Computed values

Formula  Symmetry  System  Method  Remark  Result
NiPt  Pmma  -  r²SCAN  -  shear modulus 55.9 GPa; Young's modulus 155 GPa; Poisson ratio 0.38; density 16 g/cm³; hydrostatic bulk modulus 219 GPa; universal anisotropy index 8.2
KLiS  P6̄m2  -  PBEsol  -  calculated smallest direct gap 2.619 eV
C8H16Au2N8Pt  P-1  -  r²SCAN+rVV10  -  electrons per atom (filled shells, N 2p) 3.8; band centre from the valence band top (filled shells, N 2p) -5.86 eV; electrons per atom (filled shells, H 1s) 0.6; band centre from the valence band top (filled shells, H 1s) -7.38 eV
3C-SiC  -  Hf substituting for Si, in the growth limit that most favours this defect  r²SCAN with HSE06 band edges  -  formation energy with Fermi level at valence band top (charge 0) 3.27 eV
Cu₂ThBr₆  P3̄1m  -  r²SCAN+D3(BJ)  without LO-TO splitting  top optical phonon 188 cm⁻¹
RhZn₃As₃  C2/m  -  r²SCAN+rVV10  -  net moment 0.00 μB per atom
Sn₄Ge₃Pb₂Si  R3m  -  PET-OMAD-S (machine-learned potential)  -  elastic constant C44 15.58 GPa; highest zone-centre vibration of the computed cell 281.0 cm⁻¹; Poisson's ratio (Hill average) 0.325; longitudinal speed of sound in a polycrystal 3.282 km/s; transverse speed of sound in a polycrystal 1.671 km/s; elastic Debye temperature 178.2 K
Ti₃NbGa₂  P3̄m1  -  r²SCAN  -  mean Bader basin volume (Ti) 11.8 Å³; mean Bader basin volume (Nb) 19.4 Å³; mean Bader basin volume (Ga) 21.0 Å³
SrCu₃Mn₄O₁₂  Im3̄  -  HSE06  -  highest vibration at Γ, without the longitudinal shift, in HSE06 703 cm⁻¹; strength of the strongest infrared line in HSE06 12895 km/mol per formula unit; strength per volume of all the infrared lines in HSE06 153.22 km/mol per Å³; share of the strongest infrared line in the strength of all, in HSE06 45 %; frequency of the strongest infrared line in HSE06 307 cm⁻¹
CsIBr₂  R3̄m  (112̄0)-oriented surface, 9.6 Å thick film  HSE06  -  surface ionization energy 6.56 eV
I4̄2d ZnGeAs₂ (110) on F4̄3m YNiBi (110)  -  -  r²SCAN+rVV10  -  work of separation 1.42 J/m²; shortest distance across 2.35 Å; interface dipole 1.15 eV
K₂Hg₂IrO₆  C2/m  -  HSE06  -  calculated band gap 2.08 eV
Mg2HgO3  C2/m  -  r²SCAN+rVV10  -  volume 11.6 Å³ per atom
Al₂GeSe  I4̄2d  temperature: 600 K  r²SCAN  -  frequency below which heat is carried (50%) 50 cm-1; frequency below which heat is carried (90%) 116 cm-1
TlBiTe₂  R3m  -  r²SCAN  -  energy of formation -0.34 eV per atom
bixbyite In₂O₃  Ia3̄  pair made of Mg substituting for In and Sn substituting for In  HSE06  shallow levels aren't counted  highest stable charge 1 e; lowest stable charge 0 e